Calculated properties

Within r²SCAN, NbCuGeSi (P4/nmm) (remark: metallic, and in good metals electrons carry most of the heat) is found to have a K/G of 1.65, a longitudinal wave velocity of 6.34 km s⁻¹, a transverse sound velocity of 3.67 km s⁻¹, an average elastic wave velocity v_m of 4.07 km s⁻¹, a Debye temperature of 497 K and a theoretical minimum κ_L of 1.3 W m⁻¹ K⁻¹. O_Sb in SrMgSbF (P4/nmm) was studied in r2SCAN with HSE06 band edges, where its (+1/0) level relative to the valence band maximum equals 1.67 eV and its (+1/0) level's depth below the conduction band minimum equals 0.02 eV. Within r2SCAN+rVV10, P42/mnm MoO2(101) on R-3c Zr3O(0001) is found to have a work of separation (WoS) of 4.31 J m⁻² and a minimum interfacial distance of 2.07 angstrom. Sr4FeRuO8 (Cmmm) was studied in HSE06, where its optical dielectric constant equals 4.84, its n equals 2.20, its Δn equals 0.117, its sub-bandgap reflectance equals 0.141 and its electronic contribution to the polarizability equals 25.8 Å³ per formula unit. Within PET-OMAD-S (machine-learned potential), MgAg5Ga6 (C2/m) (remark: without LO-TO splitting) is found to have a maximum zone-center phonon frequency (no LO-TO splitting) of 247 1/cm. Within optB86b-vdW, niobium(IV) telluride (NbTe2) (Cmcm) is found to have a net magnetic moment μ of 0.00 Bohr magnetons per atom. Within r2SCAN with HSE06's shift, amorphous antimony-tellurium-selenium (53 at.% Sb, 27 at.% Te and 20 at.% Se) (remark: a learned potential made the glass) is found to have a n at 1550 nm of 5.039. Within r2SCAN+rVV10, Rb2SeSO5 (P1) is found to have a cell volume per atom of 20.1 Å³/atom.